* tetragonal CaPd9Bi2 (space group P4/mmm, no. 123): r2SCAN E above hull 13 meV atom⁻¹, atomization energy per atom 3.97 eV atom⁻¹, density of states at the Fermi level 0.26 per eV per atom, bare linear specific-heat coefficient γ_b 7.3 mJ/(mol K²), D_calc 11.43 g/cm^3, formation energy per atom including spin-orbit coupling -0.305 eV atom⁻¹
* rhombohedral Sc4CoRu2Ga (space group R-3m, no. 166): r2SCAN E above hull 30 meV atom⁻¹, atomization energy per atom 5.09 eV atom⁻¹, density of states at the Fermi level 0.53 per eV per atom, bare linear specific-heat coefficient γ_b 9.92 mJ/(mol K²), D_calc 6.35 g/cm^3
* tetragonal HfPt2Ag (space group P4/mmm, no. 123): r2SCAN E above hull 61 meV atom⁻¹, atomization energy per atom 5.97 eV atom⁻¹, density of states at the Fermi level 0.25 per eV per atom, bare linear specific-heat coefficient γ_b 2.36 mJ/(mol K²), D_calc 16.56 g/cm^3, formation energy per atom including spin-orbit coupling -0.797 eV atom⁻¹
* monoclinic ordered AgIn0.5Al0.5 (space group C2/m, no. 12): r2SCAN E above hull 89 meV atom⁻¹, atomization energy per atom 2.90 eV atom⁻¹, density of states at the Fermi level 0.31 per eV per atom, bare linear specific-heat coefficient γ_b 1.48 mJ/(mol K²), D_calc 7.95 g/cm^3
* orthorhombic Y2Pd4Zn5 (space group Fmmm, no. 69): r2SCAN E above hull 54 meV atom⁻¹, atomization energy per atom 3.55 eV atom⁻¹, density of states at the Fermi level 0.48 per eV per atom, bare linear specific-heat coefficient γ_b 12.4 mJ/(mol K²), D_calc 7.89 g/cm^3
* monoclinic La3Cu2Si4 (space group C2/m, no. 12): r2SCAN E above hull 112 meV atom⁻¹, atomization energy per atom 4.91 eV atom⁻¹, density of states at the Fermi level 0.41 per eV per atom, bare linear specific-heat coefficient γ_b 8.73 mJ/(mol K²), D_calc 5.80 g/cm^3
* monoclinic Sr3Co2O6 (space group C2, no. 5): r2SCAN+U E above hull 38 meV atom⁻¹, density of states at the Fermi level 0.07 per eV per atom, bare linear specific-heat coefficient γ_b 1.8 mJ/(mol K²), D_calc 5.38 g/cm^3
* orthorhombic Ca2Au3Ga5 (space group Cmc2_1, no. 36): r2SCAN E above hull 19 meV atom⁻¹, atomization energy per atom 3.43 eV atom⁻¹, density of states at the Fermi level 0.34 per eV per atom, bare linear specific-heat coefficient γ_b 8.1 mJ/(mol K²), D_calc 8.77 g/cm^3, formation energy per atom including spin-orbit coupling -0.586 eV atom⁻¹
* hexagonal Zr6TiGa2 (space group P-62m, no. 189): r2SCAN E above hull 90 meV atom⁻¹, atomization energy per atom 5.21 eV atom⁻¹, density of states at the Fermi level 0.78 per eV per atom, bare linear specific-heat coefficient γ_b 16.47 mJ/(mol K²), D_calc 6.43 g/cm^3
* Ag5Cl7 (space group P-1): r2SCAN+rVV10 E above hull 5 meV atom⁻¹, atomization energy per atom 2.73 eV atom⁻¹, density of states at the Fermi level 0.31 per eV per atom, bare linear specific-heat coefficient γ_b 8.8 mJ/(mol K²), D_calc 5.06 g/cm^3
* orthorhombic Hf2ZrAlN (space group Cmcm, no. 63): r2SCAN E above hull 1 meV atom⁻¹, atomization energy per atom 6.42 eV atom⁻¹, density of states at the Fermi level 0.47 per eV per atom, bare linear specific-heat coefficient γ_b 5.55 mJ/(mol K²), D_calc 9.62 g/cm^3, formation energy per atom including spin-orbit coupling -1.067 eV atom⁻¹
* rhombohedral Mg4NiPd3 (space group R-3m, no. 166): r2SCAN E above hull 30 meV atom⁻¹, atomization energy per atom 3.52 eV atom⁻¹, density of states at the Fermi level 0.48 per eV per atom, bare linear specific-heat coefficient γ_b 8.96 mJ/(mol K²), D_calc 6.48 g/cm^3
* Sc3As2 (space group Pnma): r2SCAN E above hull 0.0 meV atom⁻¹, atomization energy per atom 4.89 eV atom⁻¹, density of states at the Fermi level 0.58 per eV per atom, bare linear specific-heat coefficient γ_b 6.90 mJ/(mol K²), D_calc 4.62 g/cm^3
* orthorhombic FeRu4Ir3 (space group Pmn2_1, no. 31): r2SCAN E above hull 39 meV atom⁻¹, atomization energy per atom 6.46 eV atom⁻¹, density of states at the Fermi level 0.76 per eV per atom, bare linear specific-heat coefficient γ_b 14.32 mJ/(mol K²), D_calc 15.81 g/cm^3, formation energy per atom including spin-orbit coupling -0.059 eV atom⁻¹
* orthorhombic Sr2InBi2 (space group Cmc2_1, no. 36): r2SCAN+rVV10 E above hull 84 meV atom⁻¹, atomization energy per atom 3.11 eV atom⁻¹, density of states at the Fermi level 0.21 per eV per atom, bare linear specific-heat coefficient γ_b 2.45 mJ/(mol K²), D_calc 6.63 g/cm^3, formation energy per atom including spin-orbit coupling -0.767 eV atom⁻¹
* orthorhombic Cr2RhTe4 (space group Fdd2, no. 43): r2SCAN E above hull 57 meV atom⁻¹, atomization energy per atom 3.46 eV atom⁻¹, density of states at the Fermi level 0.34 per eV per atom, bare linear specific-heat coefficient γ_b 5.67 mJ/(mol K²), D_calc 7.07 g/cm^3, formation energy per atom including spin-orbit coupling -0.386 eV atom⁻¹